TmPd2Ge (space group #62) by r2SCAN -> ρ × λ (worst axis) 45.2 ×10⁻¹⁶ Ω m²
Ca3Ce2HfN6 (space group C2/m) by r2SCAN -> hole effective mass along b 1.2 m₀, mh* (2° from a) 1.2 m₀, hole mass 2° off the ab-plane normal 2.6 m₀
Sr6NiRu2O12 (space group #12) by r2SCAN+U -> stiffness coefficient c46 0.1 GPa
YScIn2N4 (space group #12), biaxially strained by -2.4% in the (001) plane by HSE06 -> calculated Eg 3.11 eV